Formula  Symmetry  Method  Result
CrB-type SrGe  Cmcm, #63  r²SCAN  magnitude of e²qQ/h at the Ge site 60.2 MHz; highest-frequency Ge NQR line 9.65 MHz
YbBi2O4Cl  P4/mmm  r²SCAN  magnitude of e²qQ/h at the O site 3.58 MHz; highest-frequency O NQR line 0.957 MHz; electric field gradient (EFG) V_zz at chlorine nuclei 0.96 ×10²¹ V/m²; asymmetry parameter η of the Cl EFG tensor 0.00; magnitude of e²qQ/h at the Cl site 1.91 MHz; highest-frequency Cl NQR line 0.953 MHz
Ba2NbS4  I4/mmm, #139  r2SCAN+rVV10  magnitude of e²qQ/h at the Nb site 16.9 MHz; highest-frequency Nb NQR line 2.81 MHz
C5H3BrN2S  P21/c, #14  r2SCAN+rVV10  magnitude of e²qQ/h at the Br site 591 MHz; highest-frequency Br NQR line 296 MHz
Zr2Ti3Bi2  C2/m  r²SCAN  magnitude of e²qQ/h at the Bi site 199 MHz; highest-frequency Bi NQR line 32.9 MHz
RbKNa2Te2  P4mm, #99  r2SCAN+rVV10  magnitude of e²qQ/h at the K site 0.674 MHz; highest-frequency K NQR line 0.337 MHz; electric field gradient (EFG) V_zz at sodium nuclei -0.014 ×10²¹ V/m²; asymmetry parameter η of the Na EFG tensor 0.88; magnitude of e²qQ/h at the Na site 0.036 MHz; highest-frequency Na NQR line 0.020 MHz
Sr2MgWO6  P21/c  r²SCAN  magnitude of e²qQ/h at the Mg site 0.442 MHz; highest-frequency Mg NQR line 0.124 MHz; electric field gradient (EFG) V_zz at tungsten nuclei 1.47 ×10²¹ V/m²; asymmetry parameter η of the W EFG tensor 0.45
Rb2KBi  P63/mmc, #194  r2SCAN+rVV10  magnitude of e²qQ/h at the K site 5.07 MHz; highest-frequency K NQR line 2.53 MHz; electric field gradient (EFG) V_zz at bismuth nuclei 6.77 ×10²¹ V/m²; asymmetry parameter η of the Bi EFG tensor 0.00; magnitude of e²qQ/h at the Bi site 69.0 MHz; highest-frequency Bi NQR line 11.5 MHz
NaBiWMoO8  I-4  r²SCAN  magnitude of e²qQ/h at the Mo site 0.928 MHz; highest-frequency Mo NQR line 0.278 MHz
Ra4Cu2O4IBr  P2/m  r2SCAN+rVV10  magnitude of e²qQ/h at the Br site 28.8 MHz; highest-frequency Br NQR line 14.5 MHz
YFe2B2C  I4/mmm  r²SCAN  magnitude of e²qQ/h at the B site 1.49 MHz; highest-frequency B NQR line 0.747 MHz; electric field gradient (EFG) V_zz at carbon nuclei -2.50 ×10²¹ V/m²; asymmetry parameter η of the C EFG tensor 0.00
C7H5Cl2NO  Cc, #9  r2SCAN+rVV10  magnitude of e²qQ/h at the N site 2.77 MHz; highest-frequency N NQR line 2.54 MHz
Ca2MgNi2  Immm  r²SCAN  magnitude of e²qQ/h at the Mg site 9.48 MHz; highest-frequency Mg NQR line 2.70 MHz; electric field gradient (EFG) V_zz at nickel nuclei 1.08 ×10²¹ V/m²; asymmetry parameter η of the Ni EFG tensor 0.56; magnitude of e²qQ/h at the Ni site 4.23 MHz; highest-frequency Ni NQR line 2.22 MHz
V2NiSi  P4/mmm, #123  r²SCAN  magnitude of e²qQ/h at the Ni site 18.3 MHz; highest-frequency Ni NQR line 9.14 MHz; electric field gradient (EFG) V_zz at silicon nuclei -2.18 ×10²¹ V/m²; asymmetry parameter η of the Si EFG tensor 0.00
Ga2HfCl6  P-31m  r2SCAN+rVV10  magnitude of e²qQ/h at the Hf site 210 MHz; highest-frequency Hf NQR line 45.0 MHz; electric field gradient (EFG) V_zz at chlorine nuclei 4.35 ×10²¹ V/m²; asymmetry parameter η of the Cl EFG tensor 0.19; magnitude of e²qQ/h at the Cl site 8.59 MHz; highest-frequency Cl NQR line 4.32 MHz
HfTaTe4  C2/m, #12  r2SCAN+rVV10  magnitude of e²qQ/h at the Ta site 1264 MHz; highest-frequency Ta NQR line 268 MHz